DFT results

Compound	Space group	Functional	Plasma frequency [eV]	rms electron group velocity at E_F [×10⁵ m/s]	ρλ [×10⁻¹⁶ Ω m²]	Lowest plasma frequency ω_p [eV]	Largest principal plasma frequency [eV]	Resistivity–mean free path product along the best axis [×10⁻¹⁶ Ω m²]
AuCuCa₂As₂	P-6m2, no. 187	r2SCAN	0.66	4.75	623	0.24	0.79	456
InSc₆P₂Se₃	C2/m, no. 12	r2SCAN	2.85	4.30	27.5	2.42	3.08	23.7
BaAg2Cl6	Immm	r2SCAN+rVV10	2.55	4.47	34.9	1.68	3.37	21.1
Ti3VGe2C2	P3m1	r2SCAN	4.29	4.54	13.0	3.24	4.73	10.8
Mg3Ag5	Cmmm	r2SCAN	8.20	12.5	9.39	8.14	8.23	9.32
RhTcGdSi₂	I-4m2, no. 119	r2SCAN	4.00	4.45	15.1	3.72	4.50	12.5
BiGaPd₆Ba₂	C2/m, no. 12	r2SCAN	2.55	3.52	29.4	1.86	2.89	23.6
Zn₅Cu₇La	Imm2, no. 44	r2SCAN	4.85	6.14	14.0	4.52	5.06	13.0